First-principles data

With PBEsol+DMFT, we obtain for tetragonal RuFeLa₂Ge₂ [P-4m2, #115] (m/n superlattice, m = 1, n = 1) a coefficient of the T-linear term in the electronic heat capacity of 17.742 mJ/(mol K²). Calculations on a (110)-oriented surface of cubic Fe₂TiSi [Fm-3m, #225] (4.0 Å thick film) with PBEsol+DMFT yield a coefficient of the T-linear term in the electronic heat capacity of 26.032 mJ/(mol K²). With PBEsol+DMFT, we obtain for rhombohedral W₅Nb₂ [R-3m, #166] a coefficient of the T-linear term in the electronic heat capacity of 7.168 mJ/(mol K²). Calculations on hexagonal FeCrB₄ [P6/mmm, #191] with PBEsol+DMFT yield a coefficient of the T-linear term in the electronic heat capacity of 29.514 mJ/(mol K²). With PBEsol+DMFT, we obtain for tetragonal GaCoSc₂ [P4/mmm, #123] a coefficient of the T-linear term in the electronic heat capacity of 10.536 mJ/(mol K²). Calculations on monoclinic Rh₆Ru₂Cr [C2/m, #12] with PBEsol+DMFT yield a coefficient of the T-linear term in the electronic heat capacity of 29.547 mJ/(mol K²). Calculations on orthorhombic SnAgNi₂ [Ama2, #40] (under 4 GPa) with PBEsol+DMFT yield a coefficient of the T-linear term in the electronic heat capacity of 9.044 mJ/(mol K²). With PBEsol+DMFT, we obtain for TiNiCuAl [F-43m] (at 8 GPa) a coefficient of the T-linear term in the electronic heat capacity of 5.124 mJ/(mol K²). Calculations on a (10-10)-oriented surface of hexagonal Cu₃Ti₂Si [P6₃/mmc, #194] (4.2 Å thick film) with PBEsol+DMFT yield a coefficient of the T-linear term in the electronic heat capacity of 49.140 mJ/(mol K²). With PBEsol+DMFT, we obtain for hexagonal NiCo₅Rh₄ [P-6m2, #187] (+1% uniaxial strain parallel to [11-20]) a coefficient of the T-linear term in the electronic heat capacity of 141.0 mJ/(mol K²). With PBEsol+DMFT, we obtain for trigonal Ni₃MgLi₂H₉ [P-3m1, #164] ((0001) plane strained biaxially by +3%) a coefficient of the T-linear term in the electronic heat capacity of 5.58 mJ/(mol K²). With PBEsol+DMFT, we obtain for tetragonal Pd₃Pt₂ [I4/mmm, #139] a coefficient of the T-linear term in the electronic heat capacity of 22.100 mJ/(mol K²). Calculations on trigonal V₂O [P-3m1, #164] with PBEsol+DMFT yield a coefficient of the T-linear term in the electronic heat capacity of 6.777 mJ/(mol K²). With PBEsol+DMFT, we obtain for rhombohedral CrTi₃C₄ [R-3m, #166] a coefficient of the T-linear term in the electronic heat capacity of 6.528 mJ/(mol K²). Calculations on Z phase (CrNbN) (+2% uniaxial strain parallel to [001]) with PBEsol+DMFT yield a coefficient of the T-linear term in the electronic heat capacity of 2.832 mJ/(mol K²). With PBEsol+DMFT, we obtain for Rh2Al2Ge [C2/m] a coefficient of the T-linear term in the electronic heat capacity of 4.710 mJ/(mol K²).